Computed values

Hf2O(PO4)2 (hafnium oxide phosphate) (space group C2/m)
functional: r²SCAN
density: 5.52 g/cm3
energy above the convex hull of competing phases: -20 meV atom⁻¹
cohesive energy per atom: 6.58 eV atom⁻¹

K2ZrP2 (space group Ibam)
functional: GGA-PBE
density: 2.36 g/cm3
energy above the convex hull of competing phases: 44 meV atom⁻¹
cohesive energy per atom: 3.70 eV atom⁻¹

half-Heusler ScNiSb (space group F-43m)
functional: GGA-PBE
density: 6.54 g/cm3
energy above the convex hull of competing phases: -239 meV atom⁻¹
cohesive energy per atom: 4.76 eV atom⁻¹

WO (tungsten monoxide) (space group Pm-3m)
functional: r²SCAN
density: 14.26 g/cm3
energy above the convex hull of competing phases: 458 meV atom⁻¹
cohesive energy per atom: 6.52 eV atom⁻¹
N(E_F): 0.71 per eV per atom

Li2Co2(PO4)(P2O7) (space group Cm)
functional: r²SCAN+U
density: 3.44 g/cm3

AgSn5Sb3P (space group R3m)
functional: rev-vdW-DF2
density: 6.79 g/cm3
N(E_F): 0.43 per eV per atom

BaSnTe2 (space group R-3m)
functional: GGA-PBEsol
density: 5.80 g/cm3

Tl2CdSe2 (space group I-42d)
functional: r²SCAN+rVV10
density: 7.60 g/cm3
energy above the convex hull of competing phases: 70 meV atom⁻¹
cohesive energy per atom: 2.76 eV atom⁻¹

LiGdSn (space group P-62m)
functional: r²SCAN
density: 6.42 g/cm3
energy above the convex hull of competing phases: 9 meV atom⁻¹
cohesive energy per atom: 3.67 eV atom⁻¹
N(E_F): 0.09 per eV per atom

RbFeSi2O6 (space group Fdd2)
functional: GGA-PBE
density: 2.81 g/cm3
energy above the convex hull of competing phases: 33 meV atom⁻¹
cohesive energy per atom: 5.61 eV atom⁻¹

Sr6GaGe (space group Amm2)
functional: r²SCAN
density: 3.30 g/cm3
energy above the convex hull of competing phases: 65 meV atom⁻¹
N(E_F): 0.66 per eV per atom

K4As4O9 (space group Pm)
functional: r²SCAN
density: 3.21 g/cm3
energy above the convex hull of competing phases: 14 meV atom⁻¹
cohesive energy per atom: 4.04 eV atom⁻¹

antifluorite potassium oxide
functional: GGA-PBEsol
density: 2.469 g/cm3
mean nearest-neighbour distance: 2.740 Å
cell length a: 6.328 Å
average distance from the K site to its 4 nearest neighbors: 2.740 Å
observed: density = 2.32 g/cm³ (cubic, 293 K, listed as specific gravity), a = 6.449 Å (antifluorite)

NaLi2Cu3N2 (space group C2)
functional: r²SCAN
density: 3.85 g/cm3
energy above the convex hull of competing phases: 24 meV atom⁻¹
cohesive energy per atom: 3.37 eV atom⁻¹

K2PbH2S3 (space group Cm)
functional: r²SCAN+rVV10
density: 3.43 g/cm3
energy above the convex hull of competing phases: 64 meV atom⁻¹
cohesive energy per atom: 3.15 eV atom⁻¹

Ba2NiVS6 (space group P-3m1)
functional: GGA-PBEsol
density: 4.68 g/cm3
N(E_F): 0.49 per eV per atom

Ni9O10 (space group Cmmm)
functional: r²SCAN+U
density: 6.41 g/cm3
N(E_F): 0.38 per eV per atom

AgSnSbSe3 (space group P3m1)
functional: r²SCAN+rVV10
density: 6.56 g/cm3
energy above the convex hull of competing phases: 31 meV atom⁻¹
cohesive energy per atom: 3.21 eV atom⁻¹

Hg3Pb (space group Cmmm)
functional: GGA-PBEsol
density: 12.89 g/cm3
N(E_F): 0.43 per eV per atom

YGa6 (space group P4/nbm)
functional: r²SCAN
density: 6.37 g/cm3
energy above the convex hull of competing phases: -14 meV atom⁻¹
cohesive energy per atom: 3.37 eV atom⁻¹
N(E_F): 0.14 per eV per atom

Rb2GeBr6 (space group Fm-3m)
functional: GGA-PBE
density: 3.81 g/cm3
cohesive energy per atom: 2.60 eV atom⁻¹

BaAu2(CN)4 (space group I4/mmm)
functional: r²SCAN
density: 4.84 g/cm3
energy above the convex hull of competing phases: 206 meV atom⁻¹
cohesive energy per atom: 5.46 eV atom⁻¹

GaAlN2 (space group P3m1)
functional: r²SCAN
density: 4.75 g/cm3
energy above the convex hull of competing phases: 6 meV atom⁻¹
cohesive energy per atom: 5.14 eV atom⁻¹

Pd2HgSb2 (space group Pmmn), no spin
functional: r²SCAN+rVV10
density: 10.17 g/cm3
cohesive energy per atom: 3.36 eV atom⁻¹
N(E_F): 0.383 per eV per atom

Cs4Ni3RhO8 (space group Amm2)
functional: r²SCAN
density: 4.36 g/cm3
cohesive energy per atom: 4.06 eV atom⁻¹

MoBe2 (space group Fd-3m)
functional: r²SCAN
density: 6.09 g/cm3
cohesive energy per atom: 4.74 eV atom⁻¹
N(E_F): 0.157 per eV per atom
observed: MoBe2 (P63/mmc): density = 6.058 g/cm³ (X-ray density)

SrCo2O4 (space group P21/m)
functional: r²SCAN+U
density: 5.57 g/cm3
energy above the convex hull of competing phases: -30 meV atom⁻¹

Cs2NaCrCl6 (space group Fm-3m)
functional: r²SCAN+rVV10
density: 3.46 g/cm3
energy above the convex hull of competing phases: -16 meV atom⁻¹
cohesive energy per atom: 3.52 eV atom⁻¹

Y3PtIn5 (space group P-62m), no spin
functional: r²SCAN
density: 7.95 g/cm3
cohesive energy per atom: 4.13 eV atom⁻¹
N(E_F): 0.269 per eV per atom

Rb2TeSe2 (space group Cmc21)
functional: r²SCAN+rVV10
density: 4.40 g/cm3
energy above the convex hull of competing phases: -57 meV atom⁻¹
cohesive energy per atom: 2.91 eV atom⁻¹

Lu3CrO6 (space group R-3)
functional: r²SCAN+U
density: 8.77 g/cm3
energy above the convex hull of competing phases: 9 meV atom⁻¹

LaMnCo4 (space group Cmmm)
functional: r²SCAN
density: 7.68 g/cm3
cohesive energy per atom: 4.37 eV atom⁻¹
N(E_F): 0.70 per eV per atom